First-principles data

Calculations on Li2CrZr2S6 (C2/m) with r2SCAN meta-GGA yield an electronic DOS at the Fermi energy of 0.26 per eV per atom.
Calculations on NpCu2Ge2 (I4/mmm) with r2SCAN meta-GGA yield an electronic DOS at the Fermi energy of 0.26 per eV per atom.